Calculated properties

formula & space group & system & theory & remark & result \\
\hline
RuOCl$_{2}$ & Immm, #71 & for T = 600 K & r²SCAN+rVV10 & These force constants put the top of the spectrum at 860 cm⁻¹, where frozen waves give 912, so the fit is doubtful & median speed of heat-carrying phonons along the highest-κ direction 4.5 km s⁻¹; median τ of heat-carrying phonons along the κ$_{max}$ direction 4.1 ps \\
Cs$_{4}$PbMg$_{3}$F$_{12}$ & R$\bar{3}$m, #166 & - & r2SCAN meta-GGA & - & EFG tensor eigenvalue V$_{zz}$ for Pb 1.22 ×10²¹ V/m²; EFG asymmetry parameter η at the Pb site 0.00 \\
Mg$_{5}$In$_{2}$Sn$_{2}$ & C2/m, #12 & - & r2SCAN meta-GGA & - & hyperbolic bandwidth 0.00 eV; average interband ε₂ between 800 and 2500 nm 52 \\
C$_{14}$H$_{18}$Cl$_{2}$N$_{2}$O$_{2}$Pd & P2$_{1}$/c, #14 & - & r²SCAN+rVV10 & - & conduction-band effective mass 5.20 m0 \\
Rb4CaCl6 & R-3c & - & r²SCAN+rVV10 & - & magnitude of C$_{Q}$(Cl) 3.37 MHz; maximum chlorine nuclear quadrupole resonance (NQR) frequency 1.82 MHz \\
NiP$_{2}$TeO$_{8}$ & P2$_{1}$/m, #11 & - & HSE06 hybrid DFT & - & largest absolute integrated magnetization in any Ni atomic sphere 1.73 μB \\
CuMnSe$_{4}$ & P2$_{1}$/c, #14 & - & r2SCAN meta-GGA & - & NN Se–Se separation 2.36 Å; nearest-neighbour Cu–Se distance 2.58 Å; nearest-neighbour Mn–Se distance 2.65 Å \\
TaMn$_{2}$Al$_{5}$ & I4/mmm, #139 & - & r2SCAN meta-GGA & - & maximum local magnetic moment 2.76 μB; net magnetization 0.51 T; absolute value of the spin polarization at E$_{F}$ 18 %; min(E$_{non}$-FM) − E$_{FM}$ 21.4 meV per magnetic atom \\
NaIrS2 & P-3m1 & (10-10) surface, 9.4 Å film & HSE06 hybrid DFT & - & average nearest-neighbor distance 2.447 Å; z$_{max}$ − z$_{min}$ of the slab's atomic positions 8.152 Å; shortest interatomic distance 2.262 Å \\
FeCo$_{3}$Ga$_{2}$ & P4/mmm, #123 & - & r2SCAN meta-GGA & - & ρ 8.85 g cm⁻³ \\
Ac4Se2TeSH4 & C2/m & - & HSE06 hybrid DFT & - & theoretical energy band gap 3.04 eV \\
RbFeInCl$_{6}$ & C2, #5 & - & r²SCAN+U+rVV10 & - & Weiss constant θ -1.0 K \\